Within r2SCAN, the In3Ba7O2(001) surface in I4/mmm, No. 139 (remark: on (001), N next to Ba, H to Ba and In) is found to have an activation barrier Ea for dissociative adsorption of NH3(g) calculated with the r2SCAN functional of 0.73 eV, a r²SCAN barrier height ΔE‡ for dissociating adsorbed NH3 of 1.29 eV and a r2SCAN transition-state energy for NH3 dissociation of 0.733 eV.
ZrPtS4 in P2/m was studied in GW (G₀W₀@HSE06), where its calculated smallest direct gap equals 2.149 eV.
Within r2SCAN+rVV10, BaAu2O4(112) [I41/a] grown on SrSe(100) [Fm-3m] is found to have a work of separation (WoS) of 1.34 J/m^2, a d_min (film–substrate) of 1.85 Å and an interface dipole Δ of 1.04 eV.
Within r2SCAN+DMFT at 600 K, Mo2Sr2O7 in R3m, No. 160 (double counting: following, bands: r2scan, kelvin: 600) is found to have a magnetic-ion share of the DMFT DOS at the gap edge where that share is smaller (0 if gapless or if a wide band sets the gap) of 0.00 %.
Within PBEsol, NbIr2Al in Fm-3m is found to have a minimum optical phonon frequency ω_min at the Γ point (imaginary modes negative) of -113.6 cm-1.
Cu2TbGe2 in I4/mmm, No. 139 was studied in r2SCAN, where its imaginary part of the interband dielectric function at 3 eV equals 13 and its imaginary part of the interband dielectric function at 5 eV equals 10.
MgRbSbS3 in P21/m, No. 11 was studied in r2SCAN+rVV10, where its absolute value of eQV_zz/h at the magnesium nucleus equals 3.33 MHz, its highest-frequency Mg NQR line equals 0.915 MHz, its principal EFG component Vzz at the Sb site equals -23.5 ×10²¹ V/m², its EFG asymmetry (Sb) equals 0.06, its absolute value of eQV_zz/h at the antimony nucleus equals 308 MHz and its highest-frequency Sb NQR line equals 92.4 MHz.
Within PBEsol, CaBa3Te4 in P4/mmm, No. 123 is found to have a B0 of 33 GPa.